First-principles data

GeS₂ (I4̄2d, No. 122) (pressure: 2 GPa) was studied in PET-OMat-S (machine-learned potential), where its Tr(κL)/3 at 300 K equals 4.750 W/m-K, its κL perpendicular to c at 300 K equals 3.784 W/m-K, its c-axis lattice thermal conductivity at 300 K equals 6.683 W/m-K and its orientation-averaged phonon thermal conductivity at 300 K for isotopically pure material equals 4.880 W/m-K. Within r2SCAN+rVV10, MgHg₃Cl₈ (R3̄m, No. 166) is found to have a Bader volume averaged over Mg sites of 5.6 Å³, a Bader volume averaged over Hg sites of 19.5 Å³ and a Bader volume averaged over Cl sites of 28.8 Å³.